Computed values

crystal; symmetry; case; functional; result
ZnxMn1−xV2O4 (x = 0.5); I4_1/a, #88; chemically disordered alloy; r²SCAN+U; "average sphere-integrated spin moment magnitude per Mn atom 4.02 Bohr magnetons; average sphere-integrated spin moment magnitude per V atom 1.50 Bohr magnetons"
NiGaSb; F-43m, #216; -; r2SCAN; "mean atoms-in-molecules (AIM) basin volume for Ni 13.9 Å3; mean atoms-in-molecules (AIM) basin volume for Ga 15.5 Å3; mean atoms-in-molecules (AIM) basin volume for Sb 23.5 Å3"
SrTa2O6; P-31m; -; r2SCAN; "average Bader charge of Sr 1.72 e; average Bader charge of Ta 3.01 e; average Bader charge of O -1.29 e"
Hf3Cu4Sn4; I-42m, #121; -; r2SCAN; "reflectivity (450 nm) 48 %; reflectivity (550 nm) 48 %; reflectivity (633 nm) 53 %; reflectivity (650 nm) 54 %"
Pd3AgCu2; P-3m1, #164; applied [11-20]–[0001] shear of +1.2%; PBEsol; lowest ω_opt(Γ) (< 0 if imaginary) 50.18 cm^-1
B1 MgO (100) covered by rhombohedral KPrTe2 (10-14); -; -; r²SCAN+rVV10; "interface separation energy 0.41 J m-2; shortest interatomic distance across the interface 2.45 angstrom; interface dipole 0.73 eV"
Y8CuZn2; C2/m; -; r2SCAN; net spin moment 0.07 μB/atom
Cr9CoB6; I4/m, #87; -; r2SCAN; "ρ 6.72 g/cm^3; E_hull (compound itself excluded from the hull) 44 meV per atom; energy of cohesion 4.85 eV per atom; total density of states (TDOS) at E_F 0.54 per eV per atom"